DFT results

* HfInPd (P6̄2m): r2SCAN meta-GGA average interband dielectric loss factor ε″ over the 800–2500 nm band 25
* Ba₈N₂Pt (C2/c): r2SCAN+rVV10 volume 49.5 Å^3/atom
* cubic zirconium carbide: DFT (PBEsol) incompressibility 237 GPa; vs measured: bulk modulus = 209 GPa (ultrasonic)
* Na4Pa3NbN8 (R-3m): r2SCAN shifted to the HSE06 gap + spin-orbit coupling n(E ⊥ c) at 589 nm 3.02, refractive index at 589 nm for light polarized along c 2.32
* As₄HfPd₄Ti₂ (Pm): HSE06 + spin-orbit coupling ratio of electrical conductivity to relaxation time at room temperature without doping 19 ×10¹⁸ per Ω m s, ratio of electrical conductivity to relaxation time at 600 K without doping 21 ×10¹⁸ per Ω m s, ratio of electrical conductivity to relaxation time at 900 K without doping 23 ×10¹⁸ per Ω m s
* film of LiB₃O₅(100) (Pna2₁) on HfS₃(001) (P2₁/m): r2SCAN+rVV10 work of separation per unit area 0.26 J/m^2, closest atomic contact across the interface 3.10 Å, interfacial dipole shift 0.21 eV
* La7Pd3 (P63mc): r2SCAN meta-GGA La 5d electron count per atom (filled states) 2.2, occupied La 5d band center relative to the Fermi level -1.33 eV, La 4f electron count per atom (filled states) 0.1, occupied La 4f band center relative to the Fermi level -1.59 eV, Pd 4d electron count per atom (filled states) 9.2, occupied Pd 4d band center relative to the Fermi level -3.60 eV
* V10Ge5C6 (P-6m2), (0001) surface: the study of adsorption in HSE06+D4 (starting from r2SCAN's structures) CO adsorption energy (HSE06+D4) -0.48 eV
* BaRhCoP2 (I-4m2): DFT (PBEsol) volume 18.1 Å^3/atom
* cubic ZIS, hole transport: r2SCAN + spin-orbit coupling absolute Seebeck coefficient S(T = 300 K) at doping level N = 1e+18 cm⁻³ 751 μV K⁻¹, absolute Seebeck coefficient S(T = 300 K) at doping level N = 1e+19 cm⁻³ 553 μV K⁻¹, absolute Seebeck coefficient S(T = 300 K) at doping level N = 1e+20 cm⁻³ 355 μV K⁻¹, absolute Seebeck coefficient S(T = 300 K) at doping level N = 1e+21 cm⁻³ 161 μV K⁻¹
* Mn₃NbNi₂O₂₄P₆ (P1): r2SCAN+U shifted to the HSE06 gap 589 nm refractive index for polarization 55° off the c-axis 1.85, refractive index for 589 nm light polarised at an angle of 39° to the a-axis 1.87, refractive index at 589 nm in a direction 17° from the b axis 1.92
* Ho₂O₂Se (P3̄m1), at T = 600 K: r2SCAN meta-GGA phononic part of the thermal conductivity for heat flow along the crystallographic a axis 8.1 W/mK, lattice contribution to the b-axis thermal conductivity 8.1 W/mK, c-axis phonon thermal conductivity kph 5.0 W/mK